Within DFT-HSE06, YMgAlSe₄ (Imma) is found to have a calculated E_g (direct) of 1.40 eV, a calculated electronic band gap E_g with SOC included of 1.27 eV and a calculated minimum vertical band gap in the presence of SOC of 1.27 eV. Ti₂Pd₃In₂ (R3̄m) was studied in DFT-r2SCAN, where its In quadrupolar coupling constant C_Q (absolute value) equals 102 MHz and its highest NQR transition frequency for In equals 17.0 MHz. SrIn₂P₂ (R3̄m) was studied in DFT-r2SCAN (remark: without LO-TO splitting), where its maximum zone-center phonon frequency (no LO-TO splitting) equals 279 cm-1. C₃H₄KN₉O₃ (P1̄) was studied in r2SCAN+rVV10, where its 2p-projected electron count per N site in the occupied bands equals 3.0, its band center ε_2p − E_VBM of occupied N states equals -3.86 eV, its 1s-projected electron count per H site in the occupied bands equals 0.5 and its band center ε_1s − E_VBM of occupied H states equals -5.30 eV. Within N12, MgCd₃Hg₂S₆ (P3m1) is found to have a calculated VBM–CBM gap of 0.72 eV. Sr₂BaAl (P4mm) was studied in DFT-r2SCAN (remark: without LO-TO splitting), where its maximum zone-center phonon frequency (no LO-TO splitting) equals 174 cm-1. In experiments on KMnF3 (Pm-3m), the shear modulus is 30.96 GPa (cubic perovskite, 298 K, Hill average of single-crystal elastic constants, ultrasonic pulse), the Poisson's ratio is 0.294 (cubic perovskite, 298 K, Hill average of single-crystal elastic constants, ultrasonic pulse), the C11 is 114.6 GPa (perovskite, single crystal, 298 K, Brillouin light scattering) and the C12 is 40.5 GPa (cubic, single crystal, Brillouin scattering). cubic perovskite KMnF3 (Pm-3m) was studied in vdW-DF-cx, where its G (polycrystalline average) equals 29.0 GPa, its isotropic Young's modulus equals 75.6 GPa, its ν_iso equals 0.305, its single-crystal elastic constant C11 equals 114 GPa, its single-crystal elastic constant C12 equals 39.8 GPa and its single-crystal elastic constant C13 equals 39.8 GPa. orthorhombic LaGaO₃ was studied in r2SCAN with independent particles and HSE06's gap, at 589 nm, where its optical birefringence at λ = 589 nm (provided ħω is below the direct bandgap) equals 0.027 and its refractive index n at 589 nm (below the direct band gap) equals 2.09.